First-principles data

When MgLi2As2 in P4/mbm, no. 127 is calculated with r2SCAN+rVV10 (remark: the crystal is unstable), the energy released on O2 uptake is 10.84 eV per molecule.